DFT results

## Mg0.5Tb0.5S (Fm-3m), random alloy
r²SCAN results
average Mg–S nearest-neighbor distance: 2.65 Å
average Tb–S nearest-neighbor distance: 2.76 Å

## ZnO1−xSex (x = 0.071) (P63mc), substitutionally disordered alloy
r²SCAN results
average Zn–O nearest-neighbor distance: 1.98 Å
average Zn–Se nearest-neighbor distance: 2.34 Å

## NixMg1−xAu2F8 (x = 0.2) (P21/c), substitutionally disordered alloy
r2SCAN+U results
average Ni–F nearest-neighbor distance: 2.01 Å
average Mg–F nearest-neighbor distance: 2.00 Å

## Cu2Zn0.75Fe0.25GeSe4 (I-42m), random alloy
r²SCAN results
average Zn–Se nearest-neighbor distance: 2.47 Å
average Fe–Se nearest-neighbor distance: 2.44 Å

## Zr0.952W0.048S2 (P-3m1), random alloy
r2SCAN+rVV10 results
average Zr–S nearest-neighbor distance: 2.56 Å
average W–S nearest-neighbor distance: 2.47 Å

## Y0.25Bi0.75VO4 (I41/amd), random alloy
r²SCAN results
average Y–O nearest-neighbor distance: 2.38 Å
average Bi–O nearest-neighbor distance: 2.44 Å

## GexTi1−xO2 (x = 0.238) (P42/mnm), substitutionally disordered alloy
r²SCAN results
average Ge–O nearest-neighbor distance: 1.90 Å
average Ti–O nearest-neighbor distance: 1.96 Å

## BaxCa1−xO (x = 0.369) (Fm-3m), substitutionally disordered alloy
r²SCAN results
average Ba–O nearest-neighbor distance: 2.68 Å
average Ca–O nearest-neighbor distance: 2.49 Å

## Ba4Nb1.5Ta0.5O9 (P63/m), random alloy
r²SCAN results
average Nb–O nearest-neighbor distance: 2.03 Å
average Ta–O nearest-neighbor distance: 2.02 Å

## Nb0.75V0.25Al3 (I4/mmm), random alloy
r²SCAN results
average Nb–Al nearest-neighbor distance: 2.81 Å
average V–Al nearest-neighbor distance: 2.78 Å

## Sr0.375Ba0.625Gd2O4 (Pnma), random alloy
r²SCAN results
average Sr–O nearest-neighbor distance: 2.75 Å
average Ba–O nearest-neighbor distance: 2.81 Å